formula	space group	case	theory	result
Sc$_3$Ga$_5$O$_{12}$	Ia$\bar{3}$d	-	r2SCAN	dE_g/dP 24.9 meV/GPa; calculated band-gap deformation potential dE_g/d ln V -4.54 eV; calculated volume deformation potential of the minimum direct band gap -4.54 eV; modulus of hydrostatic compression 182 GPa
KSbTeSe	P2$_1$/c	(010) surface	r2SCAN+rVV10	γ$_{surf}$ 0.2 J/m²
Cs2Rb6Te3Se	Fmm2	-	PBEsol	static dielectric constant κ 6
SrYPt$_2$As$_2$	P6$_3$/mmc	-	r2SCAN	width of the energy range where the principal components of Re ε differ in sign 0.22 eV; average interband ε₂ between 800 and 2500 nm 18